Compound  Symmetry  Functional  Result
MgBeB6  Imma  r2SCAN+rVV10  unit-cell volume (Z = 8) 545.9 Å³
monoclinic Li4SO3H4  No. 6  r²SCAN  unit cell volume 114.4 Å³; number of formula units Z 1
tetragonal Sr2Ca2Bi2O  No. 139  r2SCAN+rVV10  cell volume 396.2 Å³; number of atoms in the cell 14
La2Zn  Pnma  r²SCAN  unit cell volume 353.8 Å³; number of formula units Z 4